Computed values

Ta₂ScYN₄O₂ (Cm) | MACE-MPA-0 (machine-learned potential) (remark: doubtful) | energy of mixing from YTaN2O and ScTaN2O in the Ima2 structure: 5.817 meV/atom